Computed values

Within PET-OMAD-S (machine-learned potential), intermetallic ScIrGa<sub>2</sub> (No. 11) is found to have a volume of the unit cell of 131.0 Å³ and a number of formula units Z of 2.
intermetallic Zr<sub>3</sub>TiPt<sub>4</sub>Pd<sub>8</sub> (No. 139) was studied in HISS, where its unit cell volume equals 498.7 Å³, its number of formula units Z equals 2 and its volume per atom equals 15.58 Å³.